DFT results

PBE+U gives Cu2InAlO4 (C2/m) a cell volume V of 198.6 Å³ and a number of formula units Z of 2.

DFT (r2SCAN) predicts that V2MoPd9 (P4/mmm) has a unit cell volume of 177.6 Å³ and a number of atoms in the cell of 12.

hybrid DFT (HSE06) predicts that VWCuPt (Pmmm) has a volume of the conventional unit cell (4 atoms) of 55.23 Å³.

DFT (PBEsol) gives MgAu3 (Pm-3m) a unit cell volume of 68.48 Å³ and a number of atoms in the cell of 4.

DFT (r2SCAN) gives Mg3ZnS4 (P-43m) a cell volume of 175.0 Å³ and a number of formula units Z of 1.

DFT (PBEsol) predicts that TiPtSi2 (Pmn21) has a cell volume V of 113.1 Å³, a number of atoms in the cell of 8 and a volume per atom of 14.14 Å³.

r2SCAN+rVV10 predicts that CuCdIn4 (P4/mcc) has a cell volume of 260.6 Å³ and a number of formula units Z of 2.

DFT (r2SCAN) gives half-doped lanthanum strontium manganite (R32) a unit cell volume (hexagonal axes, 30 atoms) of 342.9 Å³.

hybrid DFT (HSE06) predicts that WNi3MgZn (I4/mmm) has a unit cell volume (Z = 4) of 304.4 Å³ and a volume per atom of 12.68 Å³.

EAM (force field) gives Fe2PtNi3 (R-3m) a cell volume (hexagonal axes, 36 atoms) of 406.9 Å³.

r2SCAN+rVV10 gives Cs2TlSbCl6 (Fm-3m) a volume of the unit cell of 1402 Å³, a number of formula units Z of 4 and a volume per atom of 35.05 Å³.

DFT (r2SCAN) gives Ti6C2O (P42/mnm) a unit cell volume (Z = 2) of 229.8 Å³ and a volume per atom of 12.77 Å³.

B3LYP gives monoclinic WO3 (P21/c) a unit cell volume of 455.4 Å³ and a number of formula units Z of 8.

TM gives Mg2ZnBN3 (P63/mmc) a conventional cell volume of 168.9 Å³ and a number of atoms in the cell of 14.

revTPSS predicts that Pt2Au (P-3m1) has a cell volume V of 46.80 Å³ and a number of formula units Z of 1.

DFT (r2SCAN) predicts that Pt2Bi (Fd-3m) has a unit-cell volume (Z = 8) of 462.0 Å³.

DFT (LDA) gives Sn5GeN8 (R-3m) a cell volume V (hexagonal axes) of 535.8 Å³ and a number of formula units Z of 3.

DFT (LDA) gives MnRuZn4 (P4/mmm) a volume of the unit cell of 76.49 Å³, a number of formula units Z of 1 and a volume per atom of 12.75 Å³.

DFT (LDA) gives cubic BaZrO3 (Pm-3m) a volume of the conventional unit cell (5 atoms) of 71.64 Å³.

DFT (PBE) gives CuAlTi2O6 (R3) a conventional cell volume (hexagonal axes, Z = 3) of 301.5 Å³ and a volume per atom of 10.05 Å³.

revPBE predicts that Ni3Ti-type TiPd3 has a volume of the unit cell (Z = 4) of 246.2 Å³.

DFT (r2SCAN) gives MgSnP2 (I-42d) a unit-cell volume (16 atoms) of 399.5 Å³.

DFT (PBEsol) gives Hf2VIn (P4/mmm) a unit cell volume of 76.53 Å³ and a number of formula units Z of 1.

r2SCAN+rVV10 predicts that InSb3S6 (P21/m) has a conventional cell volume of 489.8 Å³ and a number of formula units Z of 2.

PET-OMat-S (machine-learned potential) gives marcasite-type nickel diantimonide a cell volume of 128.9 Å³ and a number of atoms in the cell of 6.

DFT (r2SCAN) gives barium hexathiodiphosphate(IV) (P21/c) a conventional cell volume of 528.6 Å³, a number of atoms in the cell of 20 and a volume per atom of 26.43 Å³.

HSE06+D3 gives InGa2Sb3 (Cc) a unit cell volume of 705.6 Å³, a number of formula units Z of 4 and a volume per atom of 29.40 Å³.

DFT (r2SCAN) predicts that Ti2Nb2RuAl7 (Imm2) has a conventional cell volume of 373.6 Å³ and a number of atoms in the cell of 24.

DFT (r2SCAN) predicts that RbO (Immm) has a conventional cell volume (8 atoms) of 177.4 Å³.

DFT (r2SCAN) gives Lu6In2N (Fm-3m) a volume of the conventional unit cell (Z = 4) of 837.6 Å³ and a volume per atom of 23.27 Å³.

rSCAN predicts that Ta2ZrC3 (I4/mmm) has a unit cell volume (12 atoms) of 139.8 Å³.

hybrid DFT (HSE06) predicts that CsPbI2Br (Pnma) has a unit cell volume of 929.4 Å³, a number of atoms in the cell of 20 and a volume per atom of 46.47 Å³.